Ag16Be8Ge7RuO32 in I-4
functional: HSE06
total spin moment: 0.00 μB/formula unit

half-Heusler DyNiSb
functional: PBEsol
remark: other calculations of this phase find no net moment
magnetic moment per formula unit: 4.94 μB

cubic Au<sub>2</sub>MnAl in Fm-3m
functional: PBE
net magnetic moment: 3.87 μB per formula unit

monoclinic Ag<sub>2</sub>ZnSiO<sub>4</sub> in Pc
functional: HSE06
magnetic moment per formula unit: 0.00 μB

Ac2Fe2Si2C in C2/m
functional: r²SCAN
net magnetic moment: 0.00 μB per formula unit

monoclinic Cd<sub>3</sub>AsAt<sub>3</sub> in Pm
functional: r2SCAN+rVV10
total magnetic moment per formula unit: 0.00 μB

orthorhombic Lu<sub>3</sub>Sc<sub>3</sub>V<sub>6</sub>Ge<sub>5</sub>Si in Imm2
functional: r²SCAN
magnetic moment: 0.00 μB/formula unit

Na2FeRuSe6 in R-3
functional: r²SCAN
remark: another spin order may be lower
total spin moment per formula unit: 2.83 μB

trigonal rubidium lutetium double phosphate in P-3m1
functional: r²SCAN
total spin moment per formula unit: 0.00 μB

tetragonal K<sub>2</sub>Cd<sub>6</sub>Te<sub>7</sub> in P4<sub>2</sub>nm
functional: r2SCAN+rVV10
magnetic moment: 0.00 μB per formula unit

tetragonal Zr<sub>4</sub>CoSi in I422
functional: r²SCAN
total magnetic moment: 0.00 μB per formula unit

orthorhombic Ti<sub>4</sub>MoSb in Cmmm
functional: r²SCAN
total spin moment: 0.00 μB/formula unit

tetragonal LaNiCuGe<sub>2</sub> in P4/nmm
functional: r²SCAN
net magnetic moment: 0.00 μB per formula unit

orthorhombic Li<sub>2</sub>NiUO<sub>4</sub> in Imm2
functional: r2SCAN+U
magnetic moment per formula unit: 0.00 μB

orthorhombic Y<sub>3</sub>Se<sub>4</sub> in Cmmm
functional: r²SCAN
magnetic moment: 0.00 μB/formula unit

tetragonal Sm<sub>2</sub>Ti<sub>2</sub>O<sub>5</sub>S<sub>2</sub> in I4/mmm
functional: r²SCAN
remark: 4f moments left out
magnetic moment: 0.00 μB/formula unit

cubic Cs<sub>2</sub>KPbF<sub>6</sub> in Fm-3m
functional: r²SCAN
total spin moment per formula unit: 0.00 μB

orthorhombic CsNdCdTe<sub>3</sub> in Cmcm
functional: r²SCAN
remark: 4f moments left out
total spin moment per formula unit: 0.00 μB

orthorhombic AlBSF<sub>4</sub> in Fmm2
functional: r2SCAN+rVV10
total magnetization: 0.00 μB per formula unit

cubic WSeBr in F-43m
functional: r2SCAN+D4
net magnetic moment: 0.00 μB/formula unit

Mg2PN3 in Cc
functional: r²SCAN
net magnetic moment: 0.00 μB per formula unit

orthorhombic LaMg<sub>3</sub>NiIn in Cmcm
functional: r²SCAN
total magnetic moment: 0.00 μB per formula unit

rhombohedral GST124 in R-3m
functional: HSE06+D3
net magnetic moment: 0.00 μB per formula unit

TlFeBr3 in Pnma
functional: TM
remark: other calculations of this phase find no net moment
net moment: 4.0 μB/formula unit